- Y4HfRh5 (P4/mmm): r2SCAN bulk modulus 128 GPa